Simulation summary

PET-MAD, harmonic, on a structure that the potential relaxed and DFT didn't run on Ti3NbGe2 (space group Pmm2) finished: upper-to-lower edge frequency ratio of the lowest phonon band gap (machine-learning potential, 1 if no gap) = 1, MLIP zero-point energy E_ZPE = 37.9 meV per atom, vibrational entropy at 298 K by a learned potential = 168.0 J/(mol K)